Cl6SnTl2 (#225) / r2SCAN+rVV10 / elastic constant C11 33.1 GPa / elastic constant C12 17.8 GPa / elastic constant C44 15.3 GPa
monoclinic O2Zr (#14), Mg(Zr)–H(i) / r²SCAN (remark: the host may rearrange around Mg_Zr–H_i(+1)) / (+/−) defect level above the top of the valence band 0.31 eV
As2S3 (R-3m) / r2SCAN+rVV10 (remark: has imaginary modes; without LO-TO splitting) / top zone-centre optical mode 343 cm⁻¹
AuBr2CsI (#139) / GGA-PBEsol / B0 15 GPa
GaRh2SiY(100) (#129), 6.1 Å film / GGA-PBEsol / electronic DOS in a window of about ±0.2 eV centered on the Fermi energy 0.459 states/eV per atom
LaInxY1−xO3 (x = 0.5)–BaZrO3 heterointerface (substrate: LaSc0.75Lu0.25O3(001)) / a dielectric-dependent hybrid with spin–orbit coupling (remark: this method failed a lab check: barrier for electrons) / conduction band step from LaIn0.5Y0.5O3 to BaZrO3 -1.57 eV
F6GaGeIn (#156) / r2SCAN+rVV10 / formation energy -2.39 eV/atom
Cu2O4Sr (#88), v(Sr) center, in equilibrium with the phases into which the crystal would decompose / r2SCAN with HSE06 band edges (remark: further charges may be stable) / defect formation energy E^f for a mid-gap Fermi level 5.36 eV
BiPd6Zn2 (#12) / r²SCAN / resistivity × MFP, worst axis 17.3 ×10⁻¹⁶ Ω m²
TaTi3 (#63) / r²SCAN / density of states at the Fermi energy including spin-orbit interaction 1.10 per eV per atom / spin-orbit-corrected cohesive energy E_coh 5.28 eV/atom
IrO6SbZn (#102) / r²SCAN / first-order pressure coefficient of the electronic gap -5.9 meV/GPa / theoretical volume deformation potential of the band gap aV 1.23 eV / theoretical slope of the minimum direct gap vs. ln(V/V0) 1.14 eV / d ln μ/d ln V of the magnetic moment μ 0.21 / inverse volume compressibility 208 GPa
O3SnTi (#11), F(O) center, site 2e at 0.81 0.25 0.33 / r2SCAN+rVV10 with HSE06 band edges / PL FWHM (300 K, hole capture, initial charge 0) 0.52 eV
MgMoO4Sc (#74) / r2SCAN+U / density of states effective mass for electrons 2.6 mₑ / effective conduction band density of states (300 K) 1e+20 per cm³ / energy separation to the next conduction band of the same spin 0.07 eV / hole effective mass 3.0 mₑ / hole DOS effective mass 5.3 mₑ / valence band effective density of states Nv at 300 K 3e+20 per cm³
Re4RhTi5 (#123) / r²SCAN / interband ε2 averaged over 800–2500 nm 43
C15H14O2S (#2) / r2SCAN+rVV10 shifted to the HSE06 gap / RI at 589 nm (almost normal to the bc plane) 1.56 / refractive index at 589 nm for light polarized at 36° to b 2.02 / refractive index at 589 nm at 44° to the c axis 2.54
AsPtZn (#216) / N12 / lowest q = 0 optical phonon frequency ν_opt (minus sign if imaginary) 135.6 cm⁻¹
AuZnZr6 (#200) / r²SCAN / ρ 8.089 g/cm^3 / average nearest-neighbor distance 2.823 Å / lattice parameter a 5.498 Å / mean distance between the gold site and the 12 closest atoms 3.072 Å
Li3OPSe3 (#8) / HSE / theoretical band gap 3.18 eV
purple plague (Al2Au), no spin / r²SCAN / formation energy -0.48 eV/atom [experimental value: Al2Au (Fm-3m): formation enthalpy -30.2 kcal/mol, or -0.437 eV/atom (298 K)]
Au2BaSn2 (#139) / MACE-MPA-0 (machine-learned potential) / lowest q = 0 optical phonon frequency ν_opt (minus sign if imaginary) 35.75 cm⁻¹
antiperovskite AlCLu3, on the lattice of Lu3TlC / SCAN / theoretical band gap 0.00 eV
N7ScSi4Sr (#186), at 600 K / r²SCAN / frequency at 50% cumulative lattice thermal conductivity for 100 nm grains 169 cm⁻¹ / frequency at 90% cumulative lattice thermal conductivity for 100 nm grains 508 cm⁻¹
HfZnZr4 (#123), +0.75% biaxial strain in the (100) plane / vdW-DF-cx / electronic DOS in a window of about ±0.2 eV centered on the Fermi energy 1.328 states/eV per atom
Na6O6Pu (#148) / r2SCAN+U / theoretical minimum direct band gap 1.45 eV
BeTe2Zn (#115), -0.8% uniaxial strain along [110] / r²SCAN / theoretical min. direct gap 2.450 eV
Fe3Ni (#71) / r²SCAN / electric field gradient Vzz at Ni 0.81 ×10²¹ V/m² / electric field gradient asymmetry η at the nickel nucleus 0.64 / Ni quadrupolar coupling constant CQ (absolute value) 3.17 MHz / highest NQR transition frequency for Ni 1.69 MHz
La2Cu4Zn3Ga (P-4m2) / r²SCAN / real part ε1 of the complex permittivity for 633 nm light -13 / imaginary part of the dielectric function at 633 nm 15
Ti(0001) on MgO(001) (rock salt structure) / r2SCAN+rVV10 (remark: this method failed a lab check: a work of adhesion's change between two substrates) / work of separation W_sep 1.31 J m⁻² / effective work of adhesion min(W_sep, 2γ_metal) 1.31 J m⁻² / θc 117 degrees
hexagonal CdS(10-10)/SnO2(110) interface / r2SCAN+rVV10 / work of separation W_sep 1.21 J m⁻² / shortest interfacial contact distance 2.17 Å / potential step due to the interface dipole -0.985 eV
zinc blende GaP, Hf hopping between interstitial positions, q = +4 / RPA+ on r2SCAN's orbitals / 3D migration barrier 2.40 eV
BLa2PdPt6 (#166) / r²SCAN / Bader volume averaged over La sites 20.5 Å³ / Bader volume averaged over Pd sites 17.9 Å³ / Bader volume averaged over Pt sites 20.6 Å³ / Bader volume averaged over B sites 5.2 Å³
Cr6Ge6Zr (#38) / r²SCAN / elastic constant C44 87.5 GPa / elastic constant C55 87.6 GPa / elastic constant C66 89.2 GPa